- TiVGaC (P-3m1): r2SCAN volume 12.7 Å³ per atom
- Ca₂MnO₃ (P-3m1): r2SCAN volume 12.7 Å³ per atom
- Fe3InO6 (Cm): r²SCAN+U volume 11.9 Å³ per atom
- YScNb₂Ge₂ (P4mm): r2SCAN volume 20.2 Å³ per atom
- Pd₈Cu₃Au₈ (P-1): r2SCAN volume 15.5 Å³ per atom
- Ca3Mg2Cu2P4 (P-3m1): r2SCAN volume 19.7 Å³ per atom
- SrMgSi (P6₃/mmc): r2SCAN volume 26.8 Å³ per atom
- GaMg₂Ge (R3m): PBEsol volume 21.0 Å³ per atom
- Ba₂Ca₃O₅ (C2/m): r2SCAN volume 16.5 Å³ per atom
- Ga4Al2Bi (C2/m): r2SCAN volume 19.8 Å³ per atom
- Mo₅Se₈Te₂ (Cm): rVV10 volume 22.5 Å³ per atom
- K2PdSb2 (Cmcm): r²SCAN+rVV10 volume 32.0 Å³ per atom
- NaBiSn₂Te₄ (P4/mmm): r²SCAN+rVV10 volume 31.3 Å³ per atom
- La₂Y₂Ag (I4/mmm): r2SCAN volume 31.2 Å³ per atom
- Hf₄SnSe₉Te (Cm): HSE06+D3 volume 26.5 Å³ per atom
- AuSnAsTe₃ (P2₁/m): r²SCAN+rVV10 volume 27.9 Å³ per atom